cubic MgMo₂O₄ [Fd-3m], double counting: following, kelvin: 600 by r2SCAN+DMFT at 600 K → magnetic-ion share of the DMFT DOS at the gap edge where that share is smaller (0 if gapless or if a wide band sets the gap) 0.00 %
hexagonal Mn₃Al₁₀ [P6₃/mmc] by PBEsol+DMFT at 600 K with a fixed double counting → magnetic-ion share of the DMFT DOS at the gap edge where that share is smaller (0 if gapless or if a wide band sets the gap) 0.00 %
monoclinic VSe₅ [C2], double counting: following, bands: r2scan, kelvin: 600 by r2SCAN+DMFT at 600 K → magnetic-ion share of the DMFT DOS at the gap edge where that share is smaller (0 if gapless or if a wide band sets the gap) 56 %
hexagonal Fe₆InSn [P-6m2], double counting: fixed, bands: pbesol, kelvin: 600 by PBEsol+DMFT at 600 K with a fixed double counting → magnetic-ion share of the DMFT DOS at the gap edge where that share is smaller (0 if gapless or if a wide band sets the gap) 0.00 %, mean long-time local moment on iron in dynamical mean-field theory 1.92 Bohr magnetons
rhombohedral Pd₃Tl₂S₂ [R-3m] by PBEsol+DMFT at 600 K with a fixed double counting → magnetic-ion share of the DMFT DOS at the gap edge where that share is smaller (0 if gapless or if a wide band sets the gap) 0.00 %
tetragonal ThFe₄Al₈ [I4/mmm], double counting: fixed, kelvin: 600 by PBEsol+DMFT at 600 K with a fixed double counting → magnetic-ion share of the DMFT DOS at the gap edge where that share is smaller (0 if gapless or if a wide band sets the gap) 0.00 %
rhombohedral TiTa₇Fe₄Ir₆Sn₈ [R3m] by r2SCAN+DMFT at 600 K with a fixed double counting → magnetic-ion share of the DMFT DOS at the gap edge where that share is smaller (0 if gapless or if a wide band sets the gap) 0.00 %
orthorhombic La₂TiN₃ [Immm] by PBEsol+DMFT at 600 K with a fixed double counting → magnetic-ion share of the DMFT DOS at the gap edge where that share is smaller (0 if gapless or if a wide band sets the gap) 0.00 %